Calculated properties

crystal & space group & method & result \\
\hline
monoclinic Cu2InLuTe4 & P2/m & PBEsol & unit cell volume 210.7 Å³; number of formula units Z 1; volume per atom 26.34 Å³ \\
rhombohedral ordered ScGa0.5Al0.5O3 & R3 & PBE & unit cell volume (hexagonal axes, 30 atoms) 316.6 Å³ \\
tetragonal In2Zn & I4/mcm & PET-OMat-S (machine-learned potential) & unit cell volume 278.7 Å³; number of atoms in the cell 12; volume per atom 23.22 Å³ \\
triclinic Nb2TaRbO8 & P1 & r2SCAN+rVV10 & unit cell volume 299.0 Å³; number of atoms in the cell 24 \\
hexagonal Ta2Hf3CP3 & P6_3/mcm & r²SCAN & unit cell volume (18 atoms) 268.7 Å³ \\
Y5Zr & Cm & r²SCAN & unit cell volume (12 atoms) 378.0 Å³ \\
WMoSe3Te & P3m1 & HSE06+D3(BJ) & unit cell volume (6 atoms) 119.1 Å³ \\
tetragonal Cu2NbTi & P4mm & r²SCAN & unit cell volume 58.31 Å³; number of atoms in the cell 4; volume per atom 14.58 Å³ \\
monoclinic GaInFe16 & C2/m & PET-OMat-S (machine-learned potential) & unit cell volume 436.7 Å³; number of formula units Z 2 \\
tetragonal BiO2 & P4_2/mnm & PET-OMat-S (machine-learned potential) & unit cell volume (6 atoms) 95.95 Å³; volume per atom 15.99 Å³ \\
alpha-SnSe & Pnma & rev-vdW-DF2 & unit cell volume (8 atoms) 218.8 Å³ \\
Zn2CrAl3O8 & R-3m & r²SCAN & unit cell volume (hexagonal axes, Z = 3) 405.6 Å³ \\
orthorhombic WCs3Cl8 & Cmc2_1 & r2SCAN+U+rVV10 & unit cell volume (Z = 4) 1547 Å³; volume per atom 32.22 Å³ \\
monoclinic V4SnO12 & C2 & HSE06 & unit cell volume 507.6 Å³; number of formula units Z 2 \\
TlNi3O6 & C2/m & r²SCAN & unit cell volume (20 atoms) 265.8 Å³ \\
α-RbN3 & - & PBEsol & unit cell volume (16 atoms) 293.2 Å³; volume per atom 18.32 Å³ \\